Crystal; Symmetry; Method; Static dielectric constant ε0; expt.
Cd2SiTe4; I-42m, #121; GAM; 12.5; -
Ba4AsCl5; Immm, #71; DFT-PBEsol; 10.0; -
BeMgCd2Te2Se2; Cmm2, #35; DFT-r2SCAN; 9.4; -
perovskite NdGaO3; -; DFT-r2SCAN; 20.2; static permittivity 23 (300 K, at 10 GHz)